First-principles data

Calculations on glassy Si10B75N15 (at.%, 2.677 g/cm3) with r²SCAN+rVV10 (remark: a learned potential made the glass) yield a system pressure of 3.3 GPa.
With r²SCAN+rVV10, we obtain for glassy Si28C61N5H6 (at.%, 2.060 g/cm3) (remark: a learned potential made the glass) a system pressure of -3.1 GPa.